DFT results

| compound | symmetry | method | result |
|---|---|---|---|
| Sc3Te2S2 | C2/m | HISS | unit-cell volume (Z = 2) 330.6 Å³ |
| BaO | P6$_{3}$/m | DFT-r2SCAN | unit-cell volume (Z = 6) 382.8 Å³ |
| Ag$_{2}$TeBr$_{6}$ | R$\bar{3}$ | r2SCAN+D3(BJ) | unit-cell volume (hexagonal axes) 789.6 Å³; number of atoms in the cell 27 |
| GaSb$_{4}$F$_{13}$ | I$\bar{4}$ | DFT-r2SCAN | unit-cell volume (36 atoms) 578.9 Å³ |
| BeZn$_{3}$SeTe$_{3}$ | Cm | SevenNet-l3i5 (machine-learned potential) | unit-cell volume 424.7 Å³; number of atoms in the cell 16; volume per atom 26.54 Å³ |
| Pd$_{2}$BeAl | Fm$\bar{3}$m | DFT-r2SCAN | unit-cell volume (Z = 4) 205.0 Å³ |
| SrScF$_{5}$ | Immm | r2SCAN+rVV10 | unit-cell volume 241.6 Å³; number of formula units Z 2; volume per atom 17.26 Å³ |
| Ba3Au4 | Immm | DFT-PBEsol | unit-cell volume (14 atoms) 423.1 Å³; volume per atom 30.22 Å³ |